{"compound": "Al2 Co3 V1", "space_group": "P4/mmm", "method": "HISS", "remark": "doubtful", "volume of the conventional unit cell (6 atoms) [Å³]": 73.44}
{"compound": "double perovskite Ba2ScSbO6", "method": "LDA", "volume of the conventional unit cell (Z = 4) [Å³]": 536.2}